DFT results

| formula | space group | method | result |
|---|---|---|---|
| TlSbO3 | R-3 | PET-OMAD-S (machine-learned potential) | conventional cell volume (hexagonal axes) 538.5 Å³; number of formula units Z 6 |
| Au3Nb | P6_3/mmc, No. 194 | PBEsol | conventional cell volume 137.3 Å³; number of atoms in the cell 8; volume per atom 17.16 Å³ |